Task: estimate the r2SCAN+SOC result for electrons in the conduction band of triclinic CaBi6V4O20 [P-1] (remark: The electrons are so heavy that they may hop rather than move in bands, which the calculation assumes).
Answer: Seebeck coefficient at 600 K (doping 1e+18 per cm³) -728 μV/K, Seebeck coefficient at 600 K (doping 1e+19 per cm³) -529 μV/K, Seebeck coefficient at 600 K (doping 1e+20 per cm³) -330 μV/K and Seebeck coefficient at 600 K (doping 1e+21 per cm³) -127 μV/K

Task: estimate the hybrid DFT (HSE06) result for vanadium on the Si site in Na–Si–O glass (22.2 at.% Na, 22.2 at.% Si and 55.6 at.% O) (site-averaged) (remark: this method failed its lab check; a learned potential made the glass; HSE06 spreads holes too much in silica; often metastable).
Answer: transition level above valence band (-1/-2) 5.32 eV and transition level below conduction band (-1/-2) -0.11 eV

Q: What does DFT (r2SCAN) give for monoclinic SrTaP2O8 [C2/m]?
A: The lowest optical phonon at the zone centre (negative if imaginary) is 36.34 cm⁻¹.

Task: estimate the DFT (r2SCAN) result for LaRh2Ge [Cmcm].
Answer: interband ε2 (3 eV) 16 and interband ε2 (5 eV) 7.5

Q: What does DFT (r2SCAN) give for tetragonal BaCoRhGe2 [I-4m2]?
A: The resistivity from phonons at 300 K (in the basal plane) is 30.00 μΩ cm, the resistivity from phonons at 300 K (along c) is 13.31 μΩ cm, the electron-phonon coupling constant λ is 0.141 and the electrons' mean free path at 300 K is 15.10 nm.

Q: What does DFT (r2SCAN) give for rhombohedral Ca2Au2Zn15 [R-3m] (remark: metallic, and in good metals electrons carry most of the heat)?
A: The bulk over shear modulus is 2.10, the longitudinal sound speed is 4.19 km/s, the transverse sound speed is 2.26 km/s, the mean sound speed is 2.52 km/s, the Debye temperature is 297 K and the minimum lattice thermal conductivity is 0.76 W/(m K).

Task: estimate the DFT (r2SCAN) result for monoclinic Sr2CaPtO6 [P2_1/c].
Answer: magnetic moment 0.2 μB per atom

Task: estimate the r2SCAN+rVV10 result for a substitutionally disordered alloy of LaCoxRu1−xSi (x = 0.5) [P4/nmm].
Answer: volume 20 Å³ per atom

Q: What does r2SCAN+rVV10 give for struvite-type KMgAsO4·6H2O?
A: The electron mass (along a) is 0.51 m_e, the electron mass (along c) is 0.52 m_e and the electron mass (along b) is 0.54 m_e.

Q: What does hybrid DFT (HSE06) give for trigonal Ba2Cu2AlF11 [P3_2]?
A: The theoretical least direct gap is 5.19 eV.

Q: What does DFT (r2SCAN) give for tetragonal CaMgRu2Ge2 [P4mm] (remark: metallic, and in good metals electrons carry most of the heat)?
A: The bulk over shear modulus is 1.91, the longitudinal sound speed is 4.82 km/s, the transverse sound speed is 2.68 km/s, the mean sound speed is 2.98 km/s, the Debye temperature is 333 K and the minimum lattice thermal conductivity is 0.80 W/(m K).

Task: estimate the DFT (r2SCAN) result for tetragonal U2Co2Sn [P4/mbm].
Answer: mean interband ε2 from 800 to 2500 nm 46

Task: estimate the DFT (r2SCAN) result for triclinic BiZnO3 [P-1].
Answer: mean Bader basin volume (Bi) 15.4 Å³, mean Bader basin volume (Zn) 9.2 Å³ and mean Bader basin volume (O) 12.5 Å³

Task: estimate the HISS result for tetragonal SrMg2Hg2 [I4/mmm].
Answer: volume 27 Å³ per atom

Task: estimate the PBE0 result for trigonal Cd3ZnS3Te [P3m1] (+3% equibiaxial strain in (0001)).
Answer: theoretical band gap 1.4 eV

Task: estimate the TM result for rhombohedral W2RuCo3 [R-3m].
Answer: magnetic moment 0.7 μB per atom